Computed values

1. Al4CdAs4S (space group No. 160): r2SCAN lattice thermal conductivity in its best direction at 300 K by the Boltzmann equation in r2SCAN 25.34 W/(m K)
2. ScYTe2Se2 (space group No. 2), temperature: 300: r2SCAN lattice thermal conductivity in its best direction at 300 K by the Boltzmann equation in r2SCAN 1.56 W/(m K), mean lattice thermal conductivity with one isotope of each element at 300 K by the Boltzmann equation in r2SCAN 1.31 W/(m K), share of the heat-carrying phonons' scattering that is by four-phonon collisions at 300 K by the Boltzmann equation in r2SCAN 7.1 %, free path beyond which half of the heat is carried at 300 K by the Boltzmann equation in r2SCAN 16.4 nm, lattice thermal conductivity along a at 300 K by the Boltzmann equation in r2SCAN 1.52 W/(m K), lattice thermal conductivity along b at 300 K by the Boltzmann equation in r2SCAN 1.34 W/(m K)
3. Bi2Mg4O9 (space group P-3c1): r2SCAN lattice thermal conductivity in its best direction at 300 K by the Boltzmann equation in r2SCAN 9.07 W/(m K)
4. ZrOSe (space group No. 198): r2SCAN lattice thermal conductivity in its best direction at 300 K by the Boltzmann equation in r2SCAN 8.09 W/(m K), rise in the lattice thermal conductivity in r2SCAN at 300 K with one isotope of each element 3.49 %
5. TaI2Br2 (space group No. 71): r²SCAN+rVV10 lattice thermal conductivity in its best direction at 300 K by the Boltzmann equation in r2SCAN 3.85 W/(m K)
6. GaSi4C4N (space group No. 160), temperature: 300: r2SCAN lattice thermal conductivity in its best direction at 300 K by the Boltzmann equation in r2SCAN 216.39 W/(m K), mean lattice thermal conductivity with one isotope of each element at 300 K by the Boltzmann equation in r2SCAN 187.43 W/(m K), share of the heat-carrying phonons' scattering that is by four-phonon collisions at 300 K by the Boltzmann equation in r2SCAN 1.6 %, free path beyond which half of the heat is carried at 300 K by the Boltzmann equation in r2SCAN 264.1 nm, lattice thermal conductivity along a at 300 K by the Boltzmann equation in r2SCAN 216.39 W/(m K), lattice thermal conductivity along b at 300 K by the Boltzmann equation in r2SCAN 216.39 W/(m K)
7. Al2InZnAs3Se (space group No. 6), temperature: 300: r2SCAN lattice thermal conductivity in its best direction at 300 K by the Boltzmann equation in r2SCAN 13.36 W/(m K), mean lattice thermal conductivity with one isotope of each element at 300 K by the Boltzmann equation in r2SCAN 11.66 W/(m K), share of the heat-carrying phonons' scattering that is by four-phonon collisions at 300 K by the Boltzmann equation in r2SCAN 9.3 %, free path beyond which half of the heat is carried at 300 K by the Boltzmann equation in r2SCAN 196.5 nm, lattice thermal conductivity along a at 300 K by the Boltzmann equation in r2SCAN 10.97 W/(m K), lattice thermal conductivity along b at 300 K by the Boltzmann equation in r2SCAN 13.36 W/(m K)
8. CdMg2Te3 (space group No. 44), temperature: 300: r²SCAN+rVV10 lattice thermal conductivity in its best direction at 300 K by the Boltzmann equation in r2SCAN 6.23 W/(m K), mean lattice thermal conductivity with one isotope of each element at 300 K by the Boltzmann equation in r2SCAN 5.56 W/(m K), share of the heat-carrying phonons' scattering that is by four-phonon collisions at 300 K by the Boltzmann equation in r2SCAN 18.9 %, free path beyond which half of the heat is carried at 300 K by the Boltzmann equation in r2SCAN 141.3 nm, lattice thermal conductivity along a at 300 K by the Boltzmann equation in r2SCAN 6.23 W/(m K), lattice thermal conductivity along b at 300 K by the Boltzmann equation in r2SCAN 4.92 W/(m K)